First-principles data

Q: What does PET-MAD-S 1.6 (machine-learned potential) give for Hf4C3N in #123?
A: The conventional cell volume is 98.26 Å³, the number of formula units Z is 1 and the volume per atom is 12.28 Å³.

Q: What does r2SCAN meta-GGA give for Sc2GaF9 in #164?
A: The conventional cell volume is 183.4 Å³ and the number of formula units Z is 1.

Task: estimate the PBE+D3(BJ) result for Nb3VSe8 in #156.
Answer: conventional cell volume 243.2 Å³ and number of formula units Z 1

Task: estimate the CHGNet 0.3.0 (machine-learned potential) result for Ba3Ta2O3S4 in #173.
Answer: conventional cell volume (24 atoms) 579.0 Å³

Q: What does r2SCAN meta-GGA give for BaPbMn2O6 in #186?
A: The conventional cell volume is 247.8 Å³, the number of formula units Z is 2 and the volume per atom is 12.39 Å³.

Q: What does r2SCAN meta-GGA give for CdGa4S7 in #15?
A: The conventional cell volume is 1101 Å³ and the number of atoms in the cell is 48.

Task: estimate the MACE-MPA-0 (machine-learned potential) result for V7InN2 in #123.
Answer: conventional cell volume (Z = 1) 127.3 Å³

Task: estimate the DFT (PBEsol) result for Pd3Cu3Sn2 in #25.
Answer: conventional cell volume (8 atoms) 118.7 Å³

Q: What does DFT (PBEsol) give for Hf2Bi in #139?
A: The conventional cell volume is 273.9 Å³ and the number of atoms in the cell is 12.

Q: What does PET-MAD-S 1.6 (machine-learned potential) give for ZnAl2GeN4 in #121?
A: The conventional cell volume is 173.8 Å³ and the number of atoms in the cell is 16.

Q: What does LAK give for AlIn3Sb4 in P-43m?
A: The conventional cell volume is 285.1 Å³ and the number of formula units Z is 1.

Q: What does rev-vdW-DF2 give for ordered WS1.5Se0.5 in #156?
A: The conventional cell volume is 111.9 Å³ and the number of atoms in the cell is 6.

Task: estimate the SCAN+rVV10 result for SbPTe in #129.
Answer: conventional cell volume (6 atoms) 151.3 Å³ and volume per atom 25.21 Å³

Task: estimate the rev-vdW-DF2 result for FeTaSe4 in #187.
Answer: conventional cell volume (6 atoms) 122.5 Å³

Q: What does DFT (PBE) give for InGaCdO4 in #160?
A: The conventional cell volume (hexagonal axes) is 279.7 Å³ and the number of atoms in the cell is 21.

Q: What does DFT (PBEsol) give for K2GeO3 in #36?
A: The conventional cell volume (Z = 4) is 431.3 Å³.

Q: What does r2SCAN meta-GGA give for Th5Pt4Cd in #83?
A: The conventional cell volume (10 atoms) is 250.4 Å³.

Task: estimate the r²SCAN+U result for AgV2O5 in #62.
Answer: conventional cell volume (Z = 4) 421.8 Å³ and volume per atom 13.18 Å³

Task: estimate the DFT (PBEsol) result for ordered Ta0.5Nb0.5Si2 in #3.
Answer: conventional cell volume 258.2 Å³ and number of atoms in the cell 18

Task: estimate the r2SCAN meta-GGA result for CaBiO2Cl in #11.
Answer: conventional cell volume (10 atoms) 198.0 Å³

Task: estimate the r²SCAN+rVV10 result for TiNbMoGe in #99.
Answer: conventional cell volume (4 atoms) 64.42 Å³

Q: What does DFT-LDA give for Zn2BiS in R-3m?
A: The conventional cell volume (hexagonal axes, Z = 3) is 228.8 Å³.

Q: What does DFT-LDA give for perovskite AgMgF3?
A: The conventional cell volume is 56.53 Å³ and the number of formula units Z is 1.

Task: estimate the TM result for PdCuO2 in #166.
Answer: conventional cell volume (hexagonal axes, Z = 3) 133.1 Å³ and volume per atom 11.09 Å³